## NbCuCs2S4 (Fddd)
r2SCAN meta-GGA results
volume of the unit cell: 2006 Å³
number of formula units Z: 8

## Ni5Ga6 (P4/mmm)
r2SCAN meta-GGA results
volume of the unit cell (11 atoms): 139.7 Å³

## PbCdSn2S4 (C2/m)
PET-MAD-S 1.6 (machine-learned potential) results
volume of the unit cell (16 atoms): 391.0 Å³

## AlNiZr2 (Pmm2)
r2SCAN meta-GGA results
volume of the unit cell: 72.16 Å³
number of atoms in the cell: 4
volume per atom: 18.04 Å³

## Bi2Mn3O9 (I23)
r2SCAN+U results
volume of the unit cell: 687.7 Å³
number of formula units Z: 4

## Pb2Cd2SeSTe2 (Pm)
DFT-LDA results
volume of the unit cell: 209.7 Å³
number of atoms in the cell: 8

## Zr3PbO2 (Cmcm)
r2SCAN+rVV10 results
volume of the unit cell (24 atoms): 430.6 Å³

## MgS2 (Pa-3)
r2SCAN meta-GGA results
volume of the unit cell (12 atoms): 226.5 Å³

## AlZn5Y2 (Cmcm)
r2SCAN meta-GGA results
volume of the unit cell: 600.0 Å³
number of formula units Z: 4
volume per atom: 18.75 Å³

## Al2NiCo (P3m1)
MACE-MPA-0 (machine-learned potential) results
volume of the unit cell: 155.3 Å³
number of atoms in the cell: 12
volume per atom: 12.95 Å³

## Zr2Cu4Se3S3 (Cm)
HSE06 hybrid DFT results
volume of the unit cell: 491.8 Å³
number of atoms in the cell: 24

## GaInAsSb (Pmm2)
SCAN results
volume of the unit cell: 114.0 Å³
number of formula units Z: 1
volume per atom: 28.49 Å³

## Ge2SnTe2S2 (Cm)
r2SCAN meta-GGA results
volume of the unit cell: 371.4 Å³
number of formula units Z: 2
volume per atom: 26.53 Å³

## Cu2EuBaSe2F2 (P4mm)
DFT (PBEsol) results
volume of the unit cell: 145.9 Å³
number of atoms in the cell: 8
volume per atom: 18.24 Å³

## AlHgLi2 (F-43m)
r2SCAN meta-GGA results
volume of the unit cell: 260.3 Å³
number of formula units Z: 4

## Ga2AsSb (Pmn2_1)
PET-OMat-S (machine-learned potential) results
volume of the unit cell (8 atoms): 214.2 Å³
volume per atom: 26.78 Å³

## Pb2Ge10Te11I2 (Cm)
r2SCAN+rVV10 results
volume of the unit cell: 1464 Å³
number of formula units Z: 2

## Ti2HfSiO8 (Pmm2)
DFT (PBEsol) results
volume of the unit cell: 136.3 Å³
number of atoms in the cell: 12

## Al2ScYN4 (P2/m)
mBEEF results
volume of the unit cell (8 atoms): 84.84 Å³
volume per atom: 10.61 Å³

## Ir2MoTi3 (Cmmm)
PET-OMAD-S (machine-learned potential) results
volume of the unit cell (Z = 2): 176.1 Å³

## TiZrHfO6 (P3m1)
MACE-MPA-0 (machine-learned potential) results
volume of the unit cell (Z = 1): 95.24 Å³
volume per atom: 10.58 Å³

## PdSrO3 (Pbca)
r2SCAN+rVV10 results
volume of the unit cell (Z = 8): 534.0 Å³

## AlCu4 (I4/m)
EAM (force field) results
volume of the unit cell (10 atoms): 128.9 Å³

## CuRhYGe2 (I-4m2)
r2SCAN meta-GGA results
volume of the unit cell (Z = 2): 171.7 Å³

## Sn3Si2Ge2C3 (Cm)
r2SCAN+D3(BJ)-ATM results
volume of the unit cell: 338.7 Å³
number of atoms in the cell: 20

## cubic LaScO3
DFT (PBE) results
volume of the unit cell (Z = 1): 67.72 Å³

## Ca2Pb (Pnma)
r2SCAN+rVV10 results
volume of the unit cell: 384.5 Å³
number of formula units Z: 4

## BaSr3N4Cl2 (P1)
HSE06 hybrid DFT results
volume of the unit cell (10 atoms): 209.4 Å³

## AlPTe4 (I222)
PBE+D3(BJ) results
volume of the unit cell: 365.2 Å³
number of formula units Z: 2
volume per atom: 30.44 Å³

## cerussite (lead(II) carbonate)
LAK results
volume of the unit cell: 279.6 Å³
number of formula units Z: 4

## NbMn2CuO6 (R3)
r2SCAN meta-GGA results
volume of the unit cell (hexagonal axes, Z = 3): 324.5 Å³
volume per atom: 10.82 Å³

## NaLiTiCrSe4 (P2/m)
SevenNet-0 (machine-learned potential) results
volume of the unit cell (Z = 1): 160.4 Å³